{"formula": "hexagonal ZrMn6GaGe5", "sg": "P-6m2, No. 187", "xc": "r2SCAN", "modulus of elasticity in shear [GPa]": 100, "elastic modulus [GPa]": 242, "Poisson ratio": 0.21, "density ρ [g/cc]": 7.66, "bulk modulus B [GPa]": 138, "universal anisotropy index A^U": 0.05}